DFT results

HgCu2SiS2Se2 [Fmm2]; PET-OMAD-S (machine-learned potential); lowest optical phonon at the zone centre (negative if imaginary): 35.19 cm⁻¹; mean linear thermal expansion coefficient at 300 K: 7.427 10⁻⁶/K; mean Grüneisen parameter at 300 K: 0.859; heat capacity at constant pressure at 300 K: 183.76 J/(mol K); entropy at 298.15 K: 285.44 J/(mol K)
Zn2Fe3RhO8 [R-3m]; r2SCAN+U; isochoric heat capacity (50 K): 31 J/(mol K); isochoric heat capacity (100 K): 98 J/(mol K); isochoric heat capacity (200 K): 209 J/(mol K); isochoric heat capacity (298 K): 267 J/(mol K); isochoric heat capacity (600 K): 325 J/(mol K); isochoric heat capacity (1000 K): 340 J/(mol K)
WTa2Si6 [#21]; r²SCAN; energy above hull: 30 meV/atom; cohesive energy: 6.15 eV/atom; states at Fermi level: 0.25 per eV per atom; unenhanced Sommerfeld coefficient: 5.40 mJ/(mol K²); density: 9.39 g/cm³; formation energy with spin-orbit coupling: -0.371 eV/atom
AlTa4S8 [P63/mmc]; r²SCAN; energy above hull: 0.0 meV/atom; cohesive energy: 5.81 eV/atom; states at Fermi level: 0.25 per eV per atom; unenhanced Sommerfeld coefficient: 7.7 mJ/(mol K²); density: 7.20 g/cm³; formation energy with spin-orbit coupling: -1.257 eV/atom
MnSn2TeO8 [Cmmm]; r2SCAN+U; states at Fermi level: 0.10 per eV per atom; unenhanced Sommerfeld coefficient: 2.8 mJ/(mol K²); density: 6.36 g/cm³; formation energy with spin-orbit coupling: -1.701 eV/atom
Cu2HfMg [#225]; r²SCAN; energy above hull: 9 meV/atom; cohesive energy: 4.11 eV/atom; states at Fermi level: 0.40 per eV per atom; unenhanced Sommerfeld coefficient: 3.80 mJ/(mol K²); density: 8.76 g/cm³; formation energy with spin-orbit coupling: -0.145 eV/atom
KMn(CN)3 [P21/c]; r²SCAN; isochoric heat capacity (50 K): 37.6 J/(mol K); isochoric heat capacity (100 K): 76.0 J/(mol K); isochoric heat capacity (200 K): 122.4 J/(mol K); isochoric heat capacity (298 K): 145.6 J/(mol K); isochoric heat capacity (600 K): 170.4 J/(mol K); isochoric heat capacity (1000 K): 184.0 J/(mol K)
ScSr3P3 [#62]; r2SCAN+rVV10; isochoric heat capacity (50 K): 50.4 J/(mol K); isochoric heat capacity (100 K): 107.1 J/(mol K); isochoric heat capacity (200 K): 150.5 J/(mol K); isochoric heat capacity (298 K): 163.1 J/(mol K); isochoric heat capacity (600 K): 171.5 J/(mol K); isochoric heat capacity (1000 K): 173.6 J/(mol K)
non-crystalline Nb-Cu-Ni-Ti-Zr (20 at.% Cu, 20 at.% Ni, 15 at.% Ti and 15 at.% Zr, balance Nb); r²SCAN (remark: a learned potential made the glass); vibrational entropy at 300 K: 4.15 k_B per atom; zero-point energy: 30.1 meV/atom
CoIrZr2 [#166], using the Ti2IrCo cell parameters; PBEsol+DMFT; electronic heat capacity coefficient γ: 11.608 mJ/(mol K²)
Ir3Cd3Nb2 [#166], 1:1 superlattice; PBEsol+DMFT; electronic heat capacity coefficient γ: 15.824 mJ/(mol K²)
Ni2Fe3 [#123]; r2SCAN, quasi-harmonic to first order, at constant pressure, with the electrons' part, if any; heat capacity at constant pressure at 300 K by r2SCAN: 119.5 J/(mol K)
TaP [#109]; r²SCAN; energy above hull: 0.0 meV/atom; cohesive energy: 6.70 eV/atom; states at Fermi level: 0.04 per eV per atom; unenhanced Sommerfeld coefficient: 0.18 mJ/(mol K²); density: 11.19 g/cm³; formation energy with spin-orbit coupling: -1.027 eV/atom [experimental value: density 10.9 g/cm³ (NbAs type)]
Tl2MnSnTe4 [I-42m]; PBEsol, harmonic, at constant volume; harmonic heat capacity at 298 K by PBEsol: 196.0 J/(mol K)
GaAu3 [#63]; r²SCAN; energy above hull: 23 meV/atom; cohesive energy: 3.37 eV/atom; states at Fermi level: 0.23 per eV per atom; unenhanced Sommerfeld coefficient: 2.20 mJ/(mol K²); density: 15.72 g/cm³; formation energy with spin-orbit coupling: -0.095 eV/atom
VP4(001) slab [#15], 10.8 Å thick film; PBEsol+DMFT; electronic heat capacity coefficient γ: 12.415 mJ/(mol K²)
Ti2TaIr [P4/mmm], (110) surface, 4.4 Å film; PBEsol+DMFT; electronic heat capacity coefficient γ: 12.552 mJ/(mol K²)
Zr2FeSi2 [P4/mbm]; PBEsol+DMFT; electronic heat capacity coefficient γ: 9.670 mJ/(mol K²)
CoFeLa2Ge2C [#8]; r²SCAN; energy above hull: 50 meV/atom; cohesive energy: 5.21 eV/atom; states at Fermi level: 0.32 per eV per atom; unenhanced Sommerfeld coefficient: 5.32 mJ/(mol K²); density: 6.94 g/cm³
InAu12Cu3 [#123]; r²SCAN; energy above hull: 20 meV/atom; cohesive energy: 3.49 eV/atom; states at Fermi level: 0.31 per eV per atom; unenhanced Sommerfeld coefficient: 11.5 mJ/(mol K²); density: 16.59 g/cm³; formation energy with spin-orbit coupling: -0.050 eV/atom
HfTi2O, (100) film, about 9 Å thick (on the ordered crystal's own axes), with Mo for the outermost Ti; PBEsol+DMFT; electronic heat capacity coefficient γ: 7.524 mJ/(mol K²)
RuCuO3 [#10]; PET-OMat, harmonic, on a structure that the potential relaxed and DFT didn't; ratio of the lowest phonon gap's upper edge to its lower (1 if there is no gap) by a learned potential: 1; zero-point energy by a learned potential: 66.7 meV per atom; vibrational entropy at 298 K by a learned potential: 92.5 J/(mol K)
IrMo3V4 [#123]; r²SCAN; energy above hull: 18 meV/atom; cohesive energy: 5.65 eV/atom; states at Fermi level: 0.56 per eV per atom; unenhanced Sommerfeld coefficient: 10.56 mJ/(mol K²); density: 10.07 g/cm³; formation energy with spin-orbit coupling: -0.319 eV/atom
Co3VSc2 [#166]; r²SCAN; energy above hull: 43 meV/atom; cohesive energy: 4.70 eV/atom; states at Fermi level: 0.67 per eV per atom; unenhanced Sommerfeld coefficient: 9.48 mJ/(mol K²); density: 6.40 g/cm³
Sn4AuPd2(0001) slab [#166], 9.2 Å thick film; PBEsol+DMFT; electronic heat capacity coefficient γ: 8.911 mJ/(mol K²)
Ag4GeSb3Te8 [R-3m]; r2SCAN+rVV10; energy above hull: 13 meV/atom; cohesive energy: 2.91 eV/atom; states at Fermi level: 0.26 per eV per atom; unenhanced Sommerfeld coefficient: 9.6 mJ/(mol K²); density: 7.25 g/cm³; formation energy with spin-orbit coupling: -0.083 eV/atom
CuAgOTe [#129]; r²SCAN; energy above hull: 177 meV/atom; cohesive energy: 3.24 eV/atom; states at Fermi level: 0.35 per eV per atom; unenhanced Sommerfeld coefficient: 3.28 mJ/(mol K²); density: 6.69 g/cm³; formation energy with spin-orbit coupling: -0.272 eV/atom
FeCo2Si [#225]; r²SCAN; energy above hull: 0.0 meV/atom; cohesive energy: 5.11 eV/atom; states at Fermi level: 0.17 per eV per atom; unenhanced Sommerfeld coefficient: 1.56 mJ/(mol K²); density: 7.63 g/cm³
CoMnVTi [#99]; r²SCAN; energy above hull: 112 meV/atom; cohesive energy: 4.53 eV/atom; states at Fermi level: 0.77 per eV per atom; unenhanced Sommerfeld coefficient: 7.20 mJ/(mol K²); density: 7.11 g/cm³
Sn6Fe4Y [#121]; PBEsol+DMFT; electronic heat capacity coefficient γ: 78.65 mJ/(mol K²)
InAuPd4 [#12]; PBEsol+DMFT; electronic heat capacity coefficient γ: 4.680 mJ/(mol K²)
glassy Te-S-P-As (35 at.% S, 10 at.% P and 5 at.% As, balance Te); r2SCAN+rVV10 (remark: a learned potential made the glass); vibrational entropy at 300 K: 4.94 k_B per atom; zero-point energy: 30.9 meV/atom